Calculated properties

CdO6Sr2Te (space group Fm-3m) was studied in MACE-MPA-0 (machine-learned potential) (remark: without LO-TO splitting), where its highest zone-center phonon equals 736 cm-1.
Within DFT-LDA, Al2TeS (space group P4/mmm) (remark: without LO-TO splitting) is found to have a highest zone-center phonon of 296 cm-1.
Within r²SCAN, KCr5S8 (potassium chromium sulfide) (space group C2/m) (remark: without LO-TO splitting) is found to have a highest zone-center phonon of 381 cm-1.
Within HSE, Ca2AuCuP2 (space group P-6m2) (+1% biaxial strain in the (10-10) plane, other dimensions held) (remark: without LO-TO splitting) is found to have a highest zone-center phonon of 276 cm-1.